1. K3Cd16 (P4/nnc): r2SCAN energy above the convex hull 0.0 meV per atom, E_coh per atom 1.16 eV per atom, electronic DOS g(EF) 0.36 per eV per atom, bare linear specific-heat coefficient γb 16.0 mJ/(mol K²), mass density 6.55 g/cm³
2. TaMn4Ni15 (P4/mmm): r2SCAN energy above the convex hull 6 meV per atom, E_coh per atom 4.76 eV per atom, electronic DOS g(EF) 0.46 per eV per atom, bare linear specific-heat coefficient γb 22.0 mJ/(mol K²), mass density 9.36 g/cm³, formation energy per atom including spin-orbit coupling -0.225 eV per atom
3. Ni3AuN (Pm-3m): r2SCAN energy above the convex hull 0.0 meV per atom, E_coh per atom 4.48 eV per atom, electronic DOS g(EF) 0.77 per eV per atom, bare linear specific-heat coefficient γb 9.05 mJ/(mol K²), mass density 11.71 g/cm³, formation energy per atom including spin-orbit coupling -0.051 eV per atom
4. ZrMnSi2 (Pbam): r2SCAN energy above the convex hull 8 meV per atom, E_coh per atom 5.21 eV per atom, electronic DOS g(EF) 0.34 per eV per atom, bare linear specific-heat coefficient γb 3.20 mJ/(mol K²), mass density 5.65 g/cm³
5. ZrNb2Co9 (R-3m): r2SCAN energy above the convex hull 47 meV per atom, E_coh per atom 5.17 eV per atom, electronic DOS g(EF) 1.13 per eV per atom, bare linear specific-heat coefficient γb 31.9 mJ/(mol K²), mass density 8.69 g/cm³
6. Co4Rh (I4/m): r2SCAN energy above the convex hull 0.0 meV per atom, E_coh per atom 4.89 eV per atom, electronic DOS g(EF) 0.76 per eV per atom, bare linear specific-heat coefficient γb 8.90 mJ/(mol K²), mass density 9.60 g/cm³
7. BaAgMnSe3 (P21/m): r2SCAN energy above the convex hull 75 meV per atom, E_coh per atom 3.72 eV per atom, electronic DOS g(EF) 0.25 per eV per atom, bare linear specific-heat coefficient γb 3.54 mJ/(mol K²), mass density 5.97 g/cm³
8. Nb3Ru4Ge (R-3m): r2SCAN energy above the convex hull 59 meV per atom, E_coh per atom 6.36 eV per atom, electronic DOS g(EF) 0.71 per eV per atom, bare linear specific-heat coefficient γb 13.44 mJ/(mol K²), mass density 10.33 g/cm³
9. Y4Au3Sn (Pmm2): r2SCAN energy above the convex hull 33 meV per atom, E_coh per atom 4.66 eV per atom, electronic DOS g(EF) 0.65 per eV per atom, bare linear specific-heat coefficient γb 12.24 mJ/(mol K²), mass density 8.89 g/cm³, formation energy per atom including spin-orbit coupling -0.940 eV per atom
10. Rh3Zn2Sn (P4/mmm): r2SCAN energy above the convex hull 73 meV per atom, E_coh per atom 4.22 eV per atom, electronic DOS g(EF) 0.24 per eV per atom, bare linear specific-heat coefficient γb 3.48 mJ/(mol K²), mass density 10.73 g/cm³, formation energy per atom including spin-orbit coupling -0.467 eV per atom
11. GdGa6 (P4/nbm): r2SCAN energy above the convex hull 0.0 meV per atom, E_coh per atom 3.35 eV per atom, electronic DOS g(EF) 0.14 per eV per atom, bare linear specific-heat coefficient γb 2.24 mJ/(mol K²), mass density 7.17 g/cm³
12. Y4RuAl (C2/c): r2SCAN energy above the convex hull 60 meV per atom, E_coh per atom 4.69 eV per atom, electronic DOS g(EF) 0.89 per eV per atom, bare linear specific-heat coefficient γb 12.54 mJ/(mol K²), mass density 4.96 g/cm³
13. Sc3NiGa3 (C2/m): r2SCAN energy above the convex hull 13 meV per atom, E_coh per atom 4.28 eV per atom, electronic DOS g(EF) 0.49 per eV per atom, bare linear specific-heat coefficient γb 8.05 mJ/(mol K²), mass density 5.27 g/cm³
14. Th2Os2Si2C (C2/m): r2SCAN energy above the convex hull 0.0 meV per atom, E_coh per atom 7.16 eV per atom, electronic DOS g(EF) 0.60 per eV per atom, bare linear specific-heat coefficient γb 9.94 mJ/(mol K²), mass density 11.87 g/cm³, formation energy per atom including spin-orbit coupling -0.719 eV per atom
15. NiTe2Br (R-3m): r2SCAN energy above the convex hull 61 meV per atom, E_coh per atom 2.92 eV per atom, electronic DOS g(EF) 0.39 per eV per atom, bare linear specific-heat coefficient γb 3.72 mJ/(mol K²), mass density 6.75 g/cm³, formation energy per atom including spin-orbit coupling -0.289 eV per atom
16. Ba2Ag3In4Ge (P-4m2): r2SCAN energy above the convex hull 58 meV per atom, E_coh per atom 2.99 eV per atom, electronic DOS g(EF) 0.54 per eV per atom, bare linear specific-heat coefficient γb 12.7 mJ/(mol K²), mass density 7.00 g/cm³
17. ZrTi2ZnN (P4/mmm): r2SCAN energy above the convex hull 57 meV per atom, E_coh per atom 5.21 eV per atom, electronic DOS g(EF) 0.47 per eV per atom, bare linear specific-heat coefficient γb 5.55 mJ/(mol K²), mass density 5.91 g/cm³
18. Pd8ZnSb2 (Immm): r2SCAN energy above the convex hull 18 meV per atom, E_coh per atom 4.00 eV per atom, electronic DOS g(EF) 0.28 per eV per atom, bare linear specific-heat coefficient γb 7.2 mJ/(mol K²), mass density 10.76 g/cm³, formation energy per atom including spin-orbit coupling -0.416 eV per atom
19. Y2Pt4Al5 (Fmmm): r2SCAN energy above the convex hull 82 meV per atom, E_coh per atom 5.55 eV per atom, electronic DOS g(EF) 0.31 per eV per atom, bare linear specific-heat coefficient γb 7.9 mJ/(mol K²), mass density 9.07 g/cm³, formation energy per atom including spin-orbit coupling -1.081 eV per atom
20. Sr4RhSb (C2/c): r2SCAN energy above the convex hull 57 meV per atom, E_coh per atom 3.12 eV per atom, electronic DOS g(EF) 0.37 per eV per atom, bare linear specific-heat coefficient γb 5.16 mJ/(mol K²), mass density 4.38 g/cm³, formation energy per atom including spin-orbit coupling -0.593 eV per atom
21. YCo2SiP (I4mm): r2SCAN energy above the convex hull 16 meV per atom, E_coh per atom 5.25 eV per atom, electronic DOS g(EF) 0.41 per eV per atom, bare linear specific-heat coefficient γb 4.80 mJ/(mol K²), mass density 6.25 g/cm³
22. Ti2AgN (Pmmn): r2SCAN energy above the convex hull 36 meV per atom, E_coh per atom 5.31 eV per atom, electronic DOS g(EF) 0.31 per eV per atom, bare linear specific-heat coefficient γb 2.96 mJ/(mol K²), mass density 6.73 g/cm³
23. Pd3Sn2 (Ibam): r2SCAN energy above the convex hull 95 meV per atom, E_coh per atom 4.19 eV per atom, electronic DOS g(EF) 0.41 per eV per atom, bare linear specific-heat coefficient γb 4.85 mJ/(mol K²), mass density 9.86 g/cm³, formation energy per atom including spin-orbit coupling -0.418 eV per atom; vs lab value: Pd3Sn2 (stannopalladinite, P63/mmc): density = 9.79 g/cm³ (X-ray density)
24. Zr5CuIn3 (P-62m): r2SCAN energy above the convex hull 36 meV per atom, E_coh per atom 4.73 eV per atom, electronic DOS g(EF) 0.82 per eV per atom, bare linear specific-heat coefficient γb 17.37 mJ/(mol K²), mass density 7.43 g/cm³